Calculated properties

When Ag2NiInF8 (P2/m) is calculated with r2SCAN+U, the Ag local moment is -0.31 Bohr magnetons and the Ni local moment is 1.70 Bohr magnetons.